r²SCAN+rVV10 predicts that CrSF (space group Pmmn) has a density of 3.72 g/cm³, an energy above competing phases of 134 meV/atom and a cohesive energy of 4.42 eV/atom.

r²SCAN+U predicts that LiYCu$_2$O$_4$ (space group I4/mmm) has a density of 5.54 g/cm³ and an energy above competing phases of 136 meV/atom.

r²SCAN+rVV10 predicts that Rb$_2$AgVSe$_4$ (space group Fddd) has a density of 4.45 g/cm³, an energy above competing phases of -27 meV/atom and a cohesive energy of 3.58 eV/atom.

r²SCAN+rVV10 gives amorphous Al89Y11 oxide (remark: a learned potential made the glass) a density of 3.402 g/cm³, a Young's modulus of 141.097 GPa, a mean coordination of the cations of 4.767, a mean bond length of 1.881 Å and a formation energy of -3.294 eV/atom.

r2SCAN gives Hf$_2$CdC (space group P6$_3$/mmc) a density of 11.41 g/cm³, an energy above competing phases of 17 meV/atom, a cohesive energy of 6.03 eV/atom and a states at Fermi level of 0.38 per eV per atom.

r2SCAN predicts that Mg4HfSn4GeF30 (space group P-1) has a density of 4.16 g/cm³, an energy above competing phases of 38 meV/atom and a cohesive energy of 4.60 eV/atom.

r2SCAN gives AlTi$_2$O$_5$ (space group Cmcm) a density of 3.89 g/cm³, an energy above competing phases of 27 meV/atom and a cohesive energy of 6.64 eV/atom.

r²SCAN+rVV10 gives amorphous germanium-antimony-selenium (45 at.% Ge, 18 at.% Sb and 37 at.% Se) (remark: a learned potential made the glass) a density of 5.134 g/cm³, a Young's modulus of 35.885 GPa, a mean coordination of 3.143, a mean bond length of 2.546 Å and a formation energy of -0.040 eV/atom.

r2SCAN gives Rb13K4CuC18O18N18 (space group C2) a density of 3.04 g/cm³, an energy above competing phases of 21 meV/atom and a cohesive energy of 5.10 eV/atom.

r²SCAN+rVV10 predicts that Ba$_4$SnTeS$_4$ (space group P1) has a density of 4.52 g/cm³ and a cohesive energy of 4.67 eV/atom.

r²SCAN+rVV10 gives Co$_2$NbMoS$_6$ (space group C2/m) a density of 5.09 g/cm³, an energy above competing phases of 44 meV/atom, a cohesive energy of 4.98 eV/atom and a states at Fermi level of 0.09 per eV per atom.

r²SCAN+rVV10 gives BeSi$_7$B$_{55}$As$_7$ (space group P1) a density of 3.21 g/cm³, an energy above competing phases of 34 meV/atom and a cohesive energy of 5.93 eV/atom.

r2SCAN gives V$_2$SiO$_4$ (space group Fd$\bar{3}$m) a density of 4.66 g/cm³, an energy above competing phases of -13 meV/atom and a cohesive energy of 6.25 eV/atom.

r2SCAN gives ternary skutterudite Co$_2$Sn$_3$Se$_3$ a density of 7.11 g/cm³, an energy above competing phases of -4 meV/atom and a cohesive energy of 3.70 eV/atom.

r2SCAN predicts that ZrTiPd (space group Amm2) has a density of 7.52 g/cm³, an energy above competing phases of 49 meV/atom, a cohesive energy of 5.25 eV/atom and a states at Fermi level of 1.12 per eV per atom.

r2SCAN gives Co$_6$Al$_5$Si (space group Cmmm) a density of 6.39 g/cm³, an energy above competing phases of -7 meV/atom, a cohesive energy of 4.79 eV/atom and a states at Fermi level of 0.23 per eV per atom.

r²SCAN+rVV10 gives Sm2Hg2W3O12(SeO4) (space group P1) a density of 7.04 g/cm³ and an energy above competing phases of 56 meV/atom.

PBEsol predicts that Bi (elemental bismuth) (space group I4$_1$/amd) has a density of 10.80 g/cm³, an energy above competing phases of 28 meV/atom and a states at Fermi level of 0.46 per eV per atom. Experiment gives Bi (rhombohedral A7, R-3m) a density of 9.803 g/cm³ (298 K).

HSE06 gives ordered Hf$_{0.5}$Zr$_{0.5}$Si$_{0.5}$Ge$_{0.5}$O$_4$ (space group I$\bar{4}$m2) a density of 6.168 g/cm³, a mean distance to the nearest neighbour of 1.753 Å, a lattice constant a of 6.634 Å, a lattice constant c of 6.097 Å, a mean distance from Hf to its 8 nearest neighbours of 2.186 Å and a mean distance from Zr to its 8 nearest neighbours of 2.206 Å.

r2SCAN predicts that ZrSn (space group Cmcm) has a density of 7.542 g/cm³, a mean distance to the nearest neighbour of 2.890 Å, a lattice constant a of 4.075 Å, a lattice constant b of 10.76 Å, a lattice constant c of 4.218 Å and a mean distance from the Sn site to its 9 nearest neighbours of 3.015 Å.

r²SCAN+rVV10 predicts that amorphous Si85B15 oxide (remark: a learned potential made the glass) has a density of 2.126 g/cm³, a Young's modulus of 53.6 GPa, a mean coordination of the cations of 3.85, a mean bond length of 1.591 Å and a formation energy of -2.92 eV/atom.

r²SCAN+U+rVV10 predicts that CuGeO$_3$ (copper metagermanate) (space group P2/m) has a density of 4.86 g/cm³ and an energy above competing phases of 77 meV/atom. When CuGeO3 (Pmma) is measured, the density is 5.11 g/cm³.

r2SCAN predicts that BiTiBO$_5$ (space group C2/c) has a density of 6.68 g/cm³.

r²SCAN+rVV10 predicts that amorphous Zn$_{22.7}$Hf$_8$In$_{6.7}$Ge$_{4.6}$O$_{58}$ (remark: a learned potential made the glass) has a density of 6.568 g/cm³, a Young's modulus of 94.175 GPa, a mean coordination of the cations of 4.873, a mean bond length of 2.029 Å and a formation energy of -2.123 eV/atom.